With r2SCAN+rVV10, we obtain for Ti2CTe2 [I4/mmm] a unit cell volume (10 atoms) of 225.7 Å³.
Calculations on CoNiSi4 [No. 166] with PET-OMat-S (machine-learned potential) yield a cell volume V (hexagonal axes, Z = 3) of 233.2 Å³.
Calculations on NiOsF6 [R-3] with r2SCAN+U yield a unit-cell volume (hexagonal axes, Z = 3) of 294.7 Å³.
With PET-OMat-S (machine-learned potential), we obtain for cuprostibite (dicopper antimonide) a volume of the conventional unit cell of 98.78 Å³ and a number of atoms in the cell of 6.
Calculations on chalcopyrite silver gallium selenide with r²SCAN yield a cell volume V (16 atoms) of 397.4 Å³ and a volume per atom of 24.84 Å³.
With PBE, we obtain for In3NSb2 [No. 156] a cell volume (Z = 1) of 178.1 Å³.
Calculations on LiMg6B2 [No. 187] with PBEsol yield a cell volume (Z = 2) of 314.3 Å³.
With MACE-MPA-0 (machine-learned potential), we obtain for AuGa2 [Ibam] a unit cell volume (Z = 4) of 225.2 Å³.
With PBEsol, we obtain for AgHgPS2O2 [No. 5] a conventional cell volume of 270.4 Å³ and a number of atoms in the cell of 14.
With r2SCAN+U, we obtain for CaMg30CrO32 [No. 123] a volume of the conventional unit cell (64 atoms) of 608.0 Å³ and a volume per atom of 9.500 Å³.
With PET-OMAD-S (machine-learned potential), we obtain for ZnSnSSe [No. 10] a volume of the conventional unit cell of 166.4 Å³ and a number of formula units Z of 2.
Calculations on FeCoMn2 [No. 225] with MACE-MPA-0 (machine-learned potential) yield a volume of the conventional unit cell of 187.3 Å³ and a number of formula units Z of 4.
Calculations on MgIn2Te4 (magnesium indium telluride) [No. 40] with PBEsol yield a volume of the conventional unit cell (Z = 4) of 969.0 Å³.
With r2SCAN+rVV10, we obtain for As2TeS2 [No. 5] a unit-cell volume of 528.6 Å³ and a number of atoms in the cell of 20.
Calculations on Hf5CP2N2 [Cm] with r²SCAN yield a unit-cell volume (20 atoms) of 285.8 Å³.
Calculations on Sr2MgAlIn2 [No. 8] with PBEsol yield a conventional cell volume of 335.5 Å³ and a number of formula units Z of 2.